Simulation summary

Rb2ZnSb2Te5 in Pnnm | HSEsol | energy release (−ΔE) on reactive uptake of O2: 4.24 eV per molecule
tetragonal GaTlTe2 in I4/mcm | r2SCAN+rVV10 | energy release (−ΔE) on reactive uptake of O2: 5.54 eV per molecule | gravimetric O2 uptake in the first step: 4.5 %